r2SCAN+rVV10 gives La4AsSe3 in Cmmm, #65 a G of 39.7 GPa, an E of 101 GPa, a Poisson's coefficient ν of 0.27, a mass per unit volume of 6.33 g/cm3, a bulk modulus under hydrostatic loading of 74.2 GPa and a universal anisotropy factor A_U of 2.1.

r2SCAN+U gives KScNpCl6 in C2/c, #15 an energy above the hull (EAH) of 51 meV atom⁻¹ and a mass per unit volume of 3.15 g/cm3.